Al2O3 (R-3c): calculated and measured properties

Heat capacity at 300 K: lab: 78.99 J/(mol K) (heat capacity, α (corundum), 298 K) | calculated: a learned potential, quasi-harmonic to first order, at constant pressure, on a structure that the potential relaxed and DFT didn't 78.5 J/(K mol Al2O3)
Grüneisen parameter at 300 K: lab: 1.274 (α-Al2O3 (trigonal), single crystal, 300 K, from Hill average bulk modulus, resonance); 1.32 (α, rhombohedral, high-temperature value, thermal expansion); 1.33 (thermodynamic, from αK_T/ρC_V) | calculated: a learned potential, quasi-harmonic to first order, on a structure that the potential relaxed and DFT didn't 1.32
Lattice thermal conductivity at 300 K: lab: 30 W/(m K) (thermal conductivity, sapphire (α), 300 K); 0.35 W/(cm K), or 35 W/(m K) (thermal conductivity, sapphire, 300 K); 36 W/(m K) (thermal conductivity, α, 300 K); 40 W/(m K) (thermal conductivity, α, approximate) | calculated: Boltzmann equation in PET-MAD, on a structure that the potential relaxed and DFT didn't, by the Boltzmann equation in a learned potential 31.1 W/(m K)